Calculated properties

- ZrSnF6 in P2/c, Dy on Sn's site: r2SCAN+rVV10 with HSE06 band edges ZPL energy for hole capture by the 0 charge state 3.58 eV, Franck–Condon relaxation energy on hole trapping by the 0 charge state 1.39 eV, average phonon energy for hole capture in charge state 0 56 meV, lower bound to the Huang-Rhys S factor for hole capture at a centre in charge state 0 24.8, classical activation energy for non-radiative capture of a hole by the defect with charge 0 0.87 eV, vertical emission energy for radiative hole capture by the 0 state 2.20 eV
- YOF in Pnma, no. 62, vacancy on the yttrium sublattice (V_{Y}): r2SCAN with HSE06 band edges (remark: further charges may be stable) ZPL energy for electron capture by the -2 charge state 4.51 eV
- α-GaGeTe, vacancy on the tellurium sublattice (V_{Te}): r2SCAN+rVV10 with HSE06 band edges ZPL energy for hole capture by the -1 charge state 0.47 eV, Franck–Condon relaxation energy on hole trapping by the -1 charge state 0.41 eV, average phonon energy for hole capture in charge state -1 10 meV, lower bound to the Huang-Rhys S factor for hole capture at a centre in charge state -1 39.3, classical activation energy for non-radiative capture of a hole by the defect with charge -1 0.00 eV
- BaHf(PO4)2 in P-3m1, N on O's site, site 6i at 0.18 0.82 0.33: r2SCAN with HSE06 band edges (remark: The perfect crystal gains by a distortion that a defect or a carrier set off in another calculation, so it is probably unstable at 0 K, and these numbers are for the undistorted form) ZPL energy for electron capture by the 0 charge state 3.77 eV
- olivine-type Ca2GeO4, nitrogen substitutional on oxygen (N_{O}), 4c lattice site at (0.41, 0.25, 0.26) in reduced coordinates: r2SCAN with HSE06 band edges ZPL energy for hole capture by the -1 charge state 2.81 eV, Franck–Condon relaxation energy on hole trapping by the -1 charge state 1.03 eV, average phonon energy for hole capture in charge state -1 58 meV, lower bound to the Huang-Rhys S factor for hole capture at a centre in charge state -1 17.6, vertical emission energy for radiative hole capture by the -1 state 1.78 eV
- Ba2BiSbO6 in C2/m, Co on Sb's site: r2SCAN with HSE06 band edges (remark: further charges may be stable) ZPL energy for electron capture by the -1 charge state 1.54 eV, reorganization energy for electron capture by the q = -1 defect 0.47 eV, mean phonon energy ħω for electron capture at q = -1 57 meV, lower bound on the Huang–Rhys factor S for electron capture in charge state -1 8.4, peak photon energy emitted if electron capture by the -1 charge state is radiative 1.07 eV
- Ba2MgC6O6N6 in R-3, no. 148, fluorine substitutional on oxygen (F_{O}): r2SCAN with HSE06 band edges (remark: further charges may be stable) ZPL energy for hole capture by the -1 charge state 3.85 eV, Franck–Condon relaxation energy on hole trapping by the -1 charge state 2.18 eV, average phonon energy for hole capture in charge state -1 83 meV, classical activation energy for non-radiative capture of a hole by the defect with charge -1 0.32 eV, vertical emission energy for radiative hole capture by the -1 state 1.67 eV, full width at half maximum of the emission band at 300 K for hole capture at charge -1 1.04 eV
- SrMoO4 in P21/c, no. 14, fluorine substitutional on oxygen (F_{O}), crystallographic site 4e, x/a = 0.34, y/b = 0.6, z/c = 0.01: r2SCAN with HSE06 band edges (remark: further charges may be stable) ZPL energy for hole capture by the 0 charge state 4.17 eV, Franck–Condon relaxation energy on hole trapping by the 0 charge state 1.15 eV, average phonon energy for hole capture in charge state 0 68 meV, classical activation energy for non-radiative capture of a hole by the defect with charge 0 1.98 eV, vertical emission energy for radiative hole capture by the 0 state 3.01 eV, full width at half maximum of the emission band at 300 K for hole capture at charge 0 0.71 eV